Crystal  Space group  Case  Method  Remark  Result
AgAsMg  F$\bar{4}$3m, No. 216  -  r²SCAN  -  shear modulus 26.8 GPa; Young's modulus 71.0 GPa; Poisson ratio 0.32; density 5.54 g/cm³; hydrostatic bulk modulus 67.1 GPa; universal anisotropy index 0.12
Al$_9$Rh$_3$Y$_2$  Cmcm, No. 63  -  r²SCAN  -  electrons per atom (filled shells, Y 4d) 2.4; band centre from the Fermi level (filled shells, Y 4d) -2.24 eV; electrons per atom (filled shells, Rh 4d) 8.5; band centre from the Fermi level (filled shells, Rh 4d) -2.99 eV; electrons per atom (filled shells, Al 3p) 2.1; band centre from the Fermi level (filled shells, Al 3p) -3.37 eV
Mo$_2$V  C2/m, No. 12  -  r²SCAN  -  absorption of a small sphere in water (400 to 700 nm) 9.9 μm²/μm³; absorption of a small sphere in water (700 to 1350 nm) 3.7 μm²/μm³
AuBaIn$_2$Sn  I4mm, No. 107  -  r²SCAN  -  formation energy -0.63 eV per atom
ordered Ba$_{0.5}$Ca$_{0.5}$F$_2$  P4/mmm, No. 123  -  r²SCAN  -  electron Frohlich coupling 4.54; electron polaron binding 234 meV; electron polaron mass 2.1 m_e; mean longitudinal polar phonon 48 meV
AgCa$_2$Zn  P4/mmm, No. 123  -  r2SCAN+rVV10  -  magnetic moment 0.00 μB per atom
Br$_8$SnSr$_3$  C222, No. 21  -  r2SCAN+rVV10  -  field gradient Vzz (Sn) 1.06 ×10²¹ V/m²; field gradient's asymmetry (Sn) 0.23
I-42d AgInSe2(101) on Pm-3m TlCl(110)  -  -  r2SCAN+rVV10 with HSE06 band edges  -  valence offset (film less substrate) 0.992 eV
FeO$_3$Tm  P6$_3$cm, No. 185  -  r2SCAN+U  -  bulk modulus 181 GPa
CoFe  P$\bar{3}$m1, No. 164  -  r²SCAN  -  resistivity times mean free path along worst axis 11.3 ×10⁻¹⁶ Ω m²; spin polarisation of current 81 %
Gd$_4$GeO$_8$  Pnma, No. 62  -  r²SCAN  -  hole mass (along c) 0.83 m_e
alpha-O$_2$Te  -  native O interstitial, in the growth that favours it most  r2SCAN with HSE06 band edges  further charges may be stable  formation energy with Fermi level at valence band top (charge 0) 2.26 eV; formation energy with Fermi level at valence band top (charge -2) 5.63 eV